{"compound": "gamma-titanium aluminide", "space_group": "#123", "method": "PET-OMAD-S (machine-learned potential)", "volume of the unit cell (2 atoms) [Å³]": 31.55}
{"compound": "AlInO3", "space_group": "#161", "method": "PBE", "unit cell volume (hexagonal axes, 30 atoms) [Å³]": 316.4, "volume per atom [Å³]": 10.55}
{"compound": "NaFe2Cl6", "space_group": "C2", "method": "r2SCAN+U+rVV10", "cell volume V (Z = 4) [Å³]": 933.1, "volume per atom [Å³]": 25.92}
{"compound": "GaTaCGe", "space_group": "#156", "method": "PBE", "unit cell volume (8 atoms) [Å³]": 140.0}
{"compound": "Co2Pt2Cu3", "space_group": "C2/m", "method": "r²SCAN", "unit cell volume [Å³]": 178.6, "number of atoms in the cell": 14}
{"compound": "Ca3PbH2", "space_group": "#63", "method": "PBEsol", "volume of the unit cell [Å³]": 519.1, "number of atoms in the cell": 24}
{"compound": "chlorothiazide (C7H6ClN3O4S2)", "space_group": "#1", "method": "r2SCAN+D3(BJ)", "volume of the unit cell [Å³]": 257.2, "number of formula units Z": 1}
{"compound": "Co3Ge", "space_group": "#221", "method": "r²SCAN", "cell volume V [Å³]": 45.96, "number of atoms in the cell": 4, "volume per atom [Å³]": 11.49}